Computed values

Formula & Symmetry & Method & Remark & Result \\
\hline
Ge₃Mn₂PdSc₃ & No. 38 & PBEsol & not the ground state & net moment 4.10 μB per formula unit \\
ReTa₃Te₂ & No. 99 & r²SCAN+rVV10 & - & net moment 0.00 μB/formula unit \\
AlCuHg₃O₅ & No. 2 & r²SCAN+rVV10 & - & magnetic moment 0.00 μB/formula unit \\
CoGe₂Mn₂ & No. 187 & r2SCAN & - & magnetic moment 0.00 μB per formula unit \\
Heusler Ir2MnAl & Fm-3m & r2SCAN & - & magnetic moment per formula unit 0.00 μB \\
Aurivillius-phase Bi₂O₉W₂ & No. 60 & r²SCAN+rVV10 & - & magnetic moment per formula unit 0.00 μB \\
BiKO₂ & No. 15 & r²SCAN+rVV10 & - & total spin moment 0.00 μB per formula unit \\
As₂CaCoPd & No. 115 & optB88-vdW & - & net moment per formula unit 0.00 μB \\